Computed values

When KAs4O6(N3) [P6/mmm] is calculated with HSE06 hybrid DFT, the magnetic moment per formula unit is 0.00 μB. When Al2Fe3Si3O12 [Ia-3d, no. 230] is calculated with vdW-DF2 (remark: in its own antiferromagnetic order), the magnetic moment per formula unit is 0.00 μB.